| Compound | Space group | Functional | Result |
|---|---|---|---|
| Ag$_{2}$PuBr$_{6}$ | P2$_{1}$/c, monoclinic | HSE06 hybrid DFT | computed E$_{g}$^dir 1.06 eV |
| CaRh$_{2}$Ga$_{2}$B | P4/mmm, tetragonal | r2SCAN meta-GGA | mean net atomic charge of Ca from Bader analysis 1.41 e; mean net atomic charge of Rh from Bader analysis -0.64 e; mean net atomic charge of Ga from Bader analysis -0.01 e; mean net atomic charge of B from Bader analysis -0.11 e |